ZnN6 in C2, at 4 GPa by TPSSh => calculated smallest direct gap 3.899 eV, median energy of the optical transitions 6.800 eV